Calculated properties

According to r²SCAN, BeF₆GdRb (No. 11) has an E_VBM − E_VBM(opposite spin) of 0.29 eV and an opposite-spin conduction band edge above the CBM of 1.43 eV.
At the r2SCAN+U level, Li₅Ni₃O₁₀Ti₂ (No. 2) shows an E_VBM − E_VBM(opposite spin) of 0.63 eV and an opposite-spin conduction band edge above the CBM of 1.87 eV.
At the r2SCAN+U+rVV10 level, CsPbMn2Cl8 (P-3) shows an E_VBM − E_VBM(opposite spin) of 0.23 eV and an opposite-spin conduction band edge above the CBM of 4.00 eV.
At the r²SCAN level, CuKPuS₃ (No. 63) shows an E_VBM − E_VBM(opposite spin) of 0.44 eV and an opposite-spin conduction band edge above the CBM of 1.32 eV.
At the r2SCAN+U level, Na6Ni3MnSb2O12 (P2) shows an E_VBM − E_VBM(opposite spin) of 1.20 eV and an opposite-spin conduction band edge above the CBM of 0.01 eV.
According to r2SCAN+U, RbSrMoF6 (Imma) has an E_VBM − E_VBM(opposite spin) of 2.54 eV and an opposite-spin conduction band edge above the CBM of 0.17 eV.
At the r2SCAN+U+rVV10 level, Br₈CsMn₂Sn (No. 147) shows an E_VBM − E_VBM(opposite spin) of 0.47 eV and an opposite-spin conduction band edge above the CBM of 2.92 eV.
At the r2SCAN+rVV10 level, LaPuRb₂Se₄ (No. 10) shows an E_VBM − E_VBM(opposite spin) of 1.14 eV and an opposite-spin conduction band edge above the CBM of 0.81 eV.
At the r2SCAN+U level, CrP4O12 (P-1) shows an E_VBM − E_VBM(opposite spin) of 0.59 eV and an opposite-spin conduction band edge above the CBM of 0.73 eV.
According to r2SCAN+U, NaFeCrF6 (P321) has an E_VBM − E_VBM(opposite spin) of 1.43 eV and an opposite-spin conduction band edge above the CBM of 0.32 eV.
At the r2SCAN+U level, MoNpO₆Sr₂ (No. 14) shows an E_VBM − E_VBM(opposite spin) of 2.23 eV and an opposite-spin conduction band edge above the CBM of 0.62 eV.
According to r2SCAN+U, BaCoF₆Zn (No. 15) has an E_VBM − E_VBM(opposite spin) of 0.86 eV and an opposite-spin conduction band edge above the CBM of 0.14 eV.
According to r2SCAN+U, Br₆CeLiPb (No. 163) has an E_VBM − E_VBM(opposite spin) of 0.86 eV and an opposite-spin conduction band edge above the CBM of 0.78 eV.
At the r²SCAN level, YbAlO3 (Pnma) shows an E_VBM − E_VBM(opposite spin) of 0.37 eV and an opposite-spin conduction band edge above the CBM of 5.69 eV.
According to r²SCAN, Eu₄K₂Na₂Nb₂O₁₃ (No. 15) has an E_VBM − E_VBM(opposite spin) of 0.87 eV and an opposite-spin conduction band edge above the CBM of 3.34 eV.
At the r2SCAN+U level, Br₆KRbU (No. 163) shows an E_VBM − E_VBM(opposite spin) of 0.81 eV and an opposite-spin conduction band edge above the CBM of 0.99 eV.
According to r2SCAN+rVV10, C₂₀H₂₈CuN₁₀O₈ (No. 2) has an E_VBM − E_VBM(opposite spin) of 0.29 eV and an opposite-spin conduction band edge above the CBM of 1.57 eV.
According to r²SCAN, O₆RhSrTe (No. 163) has an E_VBM − E_VBM(opposite spin) of 0.23 eV and an opposite-spin conduction band edge above the CBM of 2.08 eV.